At the the Bethe-Salpeter equation for an X-ray absorption spectrum (on r2SCAN's bands) level, Zn2TaN3 in Cmc21 (remark: at one of N's 2 sites) shows a X-ray absorption cross section at the first maximum of the nitrogen K edge from the Bethe–Salpeter equation of 1.99 Mb.